Simulation summary

formula	space group	case	theory	remark	result
Zn3InGaO6	R3m	substitutional Mg on the In site (Mg_In), at the defect's most favorable μ limit	r2SCAN with HSE06 band edges	further charges may be stable	defect formation energy ΔH_D,q (q = +1, E_F = E_V) 2.75 eV; defect formation energy ΔH_D,q (q = -1, E_F = E_V) 2.54 eV
Ba3Sb2O	Pbam	Ba vacancy defect (Vac_Ba), 4g site at (0.03, 0.17, 0), under growth conditions most favorable to the defect	r2SCAN+rVV10 with HSE06 band edges	further charges may be stable	defect formation energy ΔH_D,q (q = -2, E_F = E_V) 2.29 eV
Sr2NF	Fd-3m	Sr vacancy defect (Vac_Sr), at the defect's most favorable μ limit	r2SCAN with HSE06 band edges	-	defect formation energy ΔH_D,q (q = -2, E_F = E_V) 5.72 eV
inverse spinel MgGa2O4	Imma	F on O's site, site 8h at 0 0.01 0.24, in the growth that favours it most	r2SCAN with HSE06 band edges	-	defect formation energy ΔH_D,q (q = +1, E_F = E_V) -2.67 eV; defect formation energy ΔH_D,q (q = 0, E_F = E_V) 1.83 eV
Ba2MgB6O12	R-3	Mg on Ba's site, in the growth that favours it most	r2SCAN with HSE06 band edges	-	defect formation energy ΔH_D,q (q = 0, E_F = E_V) 2.11 eV; defect formation energy ΔH_D,q (q = -1, E_F = E_V) 8.50 eV; defect formation energy ΔH_D,q (q = -2, E_F = E_V) 15.35 eV
Ca5Bi3F	I4/mcm	Li on Ca's site, site 16l at 0.15 0.65 0.14, in the growth that favours it most	r2SCAN+rVV10 with HSE06 band edges	-	defect formation energy ΔH_D,q (q = 0, E_F = E_V) 0.54 eV; defect formation energy ΔH_D,q (q = -1, E_F = E_V) 0.55 eV
C6H5K2NaO7	P-1	C vacancy, site 2i at 0.33 0.95 0.78, in equilibrium with the phases into which the crystal would decompose	r2SCAN+rVV10 with HSE06 band edges	further charges may be stable	defect formation energy ΔH_D,q (q = 0, E_F = E_V) 0.85 eV
CuMg2GaS4	I-42m	S vacancy, in the growth that favours it most	r2SCAN with HSE06 band edges	-	defect formation energy ΔH_D,q (q = +2, E_F = E_V) 0.57 eV; defect formation energy ΔH_D,q (q = +1, E_F = E_V) 1.60 eV; defect formation energy ΔH_D,q (q = 0, E_F = E_V) 2.29 eV; defect formation energy ΔH_D,q (q = -1, E_F = E_V) 5.21 eV; defect formation energy ΔH_D,q (q = -2, E_F = E_V) 8.17 eV; defect formation energy ΔH_D,q (q = -3, E_F = E_V) 12.08 eV
SrAl2S4	Fddd	substitutional La on the Sr site (La_Sr), Wyckoff site 8a, (x, y, z) = (0.12, 0.12, 0.12), atomic chemical potentials minimizing the defect formation energy	r2SCAN with HSE06 band edges	further charges may be stable	defect formation energy ΔH_D,q (q = +1, E_F = E_V) -2.85 eV
κ-Al2O3	-	O interstitial (O_i), at the defect's most favorable μ limit	r2SCAN with HSE06 band edges	further charges may be stable	defect formation energy ΔH_D,q (q = 0, E_F = E_V) 3.80 eV; defect formation energy ΔH_D,q (q = -1, E_F = E_V) 7.72 eV; defect formation energy ΔH_D,q (q = -2, E_F = E_V) 10.69 eV
beta-GaS	-	substitutional P on the S site (P_S), at the defect's most favorable μ limit	r2SCAN+rVV10 with HSE06 band edges	-	defect formation energy ΔH_D,q (q = 0, E_F = E_V) 1.51 eV; defect formation energy ΔH_D,q (q = -1, E_F = E_V) 2.07 eV
ordered Mg0.5Zn0.5Se	Pmc2_1	Mg vacancy defect (Vac_Mg), at the defect's most favorable μ limit	r2SCAN+rVV10 with HSE06 band edges	-	defect formation energy ΔH_D,q (q = +3, E_F = E_V) 1.36 eV; defect formation energy ΔH_D,q (q = +2, E_F = E_V) 1.11 eV; defect formation energy ΔH_D,q (q = 0, E_F = E_V) 2.47 eV; defect formation energy ΔH_D,q (q = -1, E_F = E_V) 3.00 eV; defect formation energy ΔH_D,q (q = -2, E_F = E_V) 4.52 eV
SrSnSi3O9	P-6c2	Si vacancy, in the growth that favours it most	r2SCAN with HSE06 band edges	-	defect formation energy ΔH_D,q (q = -4, E_F = E_V) 21.38 eV
Ca3WO6	R-3	H interstitial (H_i), at the defect's most favorable μ limit	r2SCAN with HSE06 band edges	-	defect formation energy ΔH_D,q (q = +1, E_F = E_V) -2.22 eV; defect formation energy ΔH_D,q (q = 0, E_F = E_V) 1.42 eV; defect formation energy ΔH_D,q (q = -1, E_F = E_V) 5.98 eV
Y2Hf2O5Se2	I4/mmm	O on Se's site, in the growth that favours it most	r2SCAN with HSE06 band edges	-	defect formation energy ΔH_D,q (q = 0, E_F = E_V) 1.71 eV
Tl2HfSe3	P2_1/m	Tl on the Se site (Tl_Se), Wyckoff position 2e (0.45, 0.25, 0.29), at the chemical potential limit most favorable to the defect	r2SCAN+rVV10 with HSE06 band edges	further charges may be stable	defect formation energy ΔH_D,q (q = +3, E_F = E_V) 1.06 eV; defect formation energy ΔH_D,q (q = +2, E_F = E_V) 1.23 eV; defect formation energy ΔH_D,q (q = +1, E_F = E_V) 1.67 eV; defect formation energy ΔH_D,q (q = 0, E_F = E_V) 2.37 eV; defect formation energy ΔH_D,q (q = -1, E_F = E_V) 3.02 eV
ordered ZnTe0.125Se0.875	F-43m	substitutional Co on the Zn site (Co_Zn), Wyckoff position 16e (0.13, 0.13, 0.13), at the chemical potential limit most favorable to the defect	r2SCAN with HSE06 band edges	-	defect formation energy ΔH_D,q (q = 0, E_F = E_V) 0.19 eV; defect formation energy ΔH_D,q (q = -1, E_F = E_V) 2.17 eV
ordered ZnSe0.25S0.75	P-43m	Zn vacancy defect (Vac_Zn), at the defect's most favorable μ limit	r2SCAN with HSE06 band edges	further charges may be stable	defect formation energy ΔH_D,q (q = -2, E_F = E_V) 4.31 eV
YVO4	I4_1/amd	substitutional N on the O site (N_O), at the defect's most favorable μ limit	r2SCAN with HSE06 band edges	further charges may be stable	defect formation energy ΔH_D,q (q = +3, E_F = E_V) -1.22 eV; defect formation energy ΔH_D,q (q = +2, E_F = E_V) -0.52 eV; defect formation energy ΔH_D,q (q = +1, E_F = E_V) 1.29 eV; defect formation energy ΔH_D,q (q = 0, E_F = E_V) 2.92 eV; defect formation energy ΔH_D,q (q = -1, E_F = E_V) 5.19 eV
BaGa4O7	Pmn2_1	H interstitial (H_i), at the defect's most favorable μ limit	r2SCAN with HSE06 band edges	-	defect formation energy ΔH_D,q (q = +1, E_F = E_V) -2.46 eV; defect formation energy ΔH_D,q (q = -1, E_F = E_V) 5.77 eV
Cu2Al2TeS3	C2	Al vacancy defect (Vac_Al), at the defect's most favorable μ limit	r2SCAN with HSE06 band edges	-	defect formation energy ΔH_D,q (q = -3, E_F = E_V) 6.46 eV
β-NaFeO2-type MgSnN2	-	substitutional Li on the Mg site (Li_Mg), chemical potential limit: equilibrium with host decomposition phases	r2SCAN with HSE06 band edges	further charges may be stable	defect formation energy ΔH_D,q (q = +1, E_F = E_V) 3.23 eV; defect formation energy ΔH_D,q (q = 0, E_F = E_V) 2.46 eV; defect formation energy ΔH_D,q (q = -1, E_F = E_V) 3.19 eV
Ca2Sn	Pnma	substitutional C on the Sn site (C_Sn), at the defect's most favorable μ limit	r2SCAN with HSE06 band edges	-	defect formation energy ΔH_D,q (q = +1, E_F = E_V) 2.73 eV; defect formation energy ΔH_D,q (q = 0, E_F = E_V) 2.02 eV
skippenite (Bi2TeSe2)	R-3m	Bi vacancy, in the growth that favours it most	r2SCAN+rVV10 with HSE06 band edges	further charges may be stable	defect formation energy ΔH_D,q (q = +1, E_F = E_V) 0.97 eV; defect formation energy ΔH_D,q (q = 0, E_F = E_V) 2.04 eV; defect formation energy ΔH_D,q (q = -1, E_F = E_V) 2.04 eV; defect formation energy ΔH_D,q (q = -3, E_F = E_V) 2.54 eV